[r2SCAN meta-GGA] Sr2Ca2Ni3C5 (C2/m): interband ε_2 at 0.5 eV = 9.3, interband ε_2 at 0.75 eV = 12, interband ε_2 at 1 eV = 16, interband ε_2 at 1.25 eV = 14, interband ε_2 at 1.5 eV = 10, interband ε_2 at 2 eV = 8.5
[r2SCAN meta-GGA] Ca8PtAg2 (C2/m): interband ε_2 at 3 eV = 3.3, interband ε_2 at 5 eV = 3.5
[r2SCAN meta-GGA] CaCu₃Sr (Cmcm, #63): interband ε_2 at 0.5 eV = 48, interband ε_2 at 0.75 eV = 33, interband ε_2 at 1 eV = 25, interband ε_2 at 1.25 eV = 22, interband ε_2 at 1.5 eV = 15, interband ε_2 at 2 eV = 10
[r2SCAN meta-GGA] Sr2CdZn4Sn3 (P-4m2): interband ε_2 at 3 eV = 20, interband ε_2 at 5 eV = 4.8
[r2SCAN meta-GGA] AgCa₂Sn₅ (I4̄2m, #121): interband ε_2 at 0.5 eV = 83, interband ε_2 at 0.75 eV = 41, interband ε_2 at 1 eV = 45, interband ε_2 at 1.25 eV = 51, interband ε_2 at 1.5 eV = 48, interband ε_2 at 2 eV = 25
[r2SCAN meta-GGA] Sc10Ge6C (P-31m): interband ε_2 at 0.5 eV = 25, interband ε_2 at 0.75 eV = 23, interband ε_2 at 1 eV = 23, interband ε_2 at 1.25 eV = 24, interband ε_2 at 1.5 eV = 22, interband ε_2 at 2 eV = 16
[r2SCAN meta-GGA] CuMg₂Pd₄Sb (R3̄m, #166): interband ε_2 at 3 eV = 9.3, interband ε_2 at 5 eV = 6.7
[r2SCAN meta-GGA] Cu₄GaGe (Imma, #74): interband ε_2 at 3 eV = 16, interband ε_2 at 5 eV = 7.5
[r2SCAN+rVV10] TeZn (Cmcm, #63): interband ε_2 at 0.5 eV = 1.0, interband ε_2 at 0.75 eV = 1.4, interband ε_2 at 1 eV = 1.7, interband ε_2 at 1.25 eV = 1.7, interband ε_2 at 1.5 eV = 1.4, interband ε_2 at 2 eV = 4.1
[r2SCAN meta-GGA] Ag₃AuZn (C2/m, #12): interband ε_2 at 0.5 eV = 125, interband ε_2 at 0.75 eV = 53, interband ε_2 at 1 eV = 26, interband ε_2 at 1.25 eV = 13, interband ε_2 at 1.5 eV = 7.3, interband ε_2 at 2 eV = 3.4
[r2SCAN meta-GGA] B₁₀Ca₂Pt (Pbam, #55): interband ε_2 at 3 eV = 10, interband ε_2 at 5 eV = 5.8
[r2SCAN meta-GGA] Hf₃Pd₂Si₃ (Cmcm, #63): interband ε_2 at 0.5 eV = 22, interband ε_2 at 0.75 eV = 26, interband ε_2 at 1 eV = 26, interband ε_2 at 1.25 eV = 26, interband ε_2 at 1.5 eV = 23, interband ε_2 at 2 eV = 21
[r2SCAN meta-GGA] HfIn₂Pd₃ (Cmmm, #65): interband ε_2 at 3 eV = 11, interband ε_2 at 5 eV = 9.0
[r2SCAN meta-GGA] Bi₃Pd₁₂Te (P4/mmm, #123): interband ε_2 at 0.5 eV = 73, interband ε_2 at 0.75 eV = 32, interband ε_2 at 1 eV = 26, interband ε_2 at 1.25 eV = 21, interband ε_2 at 1.5 eV = 28, interband ε_2 at 2 eV = 34
[r2SCAN meta-GGA] CSc₄Se₃ (I4/mmm, #139): interband ε_2 at 0.5 eV = 7.1, interband ε_2 at 0.75 eV = 9.1, interband ε_2 at 1 eV = 9.4, interband ε_2 at 1.25 eV = 3.4, interband ε_2 at 1.5 eV = 2.2, interband ε_2 at 2 eV = 3.6
[r2SCAN meta-GGA] ZnIn (P63/mmc): interband ε_2 at 0.5 eV = 48, interband ε_2 at 0.75 eV = 62, interband ε_2 at 1 eV = 67, interband ε_2 at 1.25 eV = 61, interband ε_2 at 1.5 eV = 51, interband ε_2 at 2 eV = 20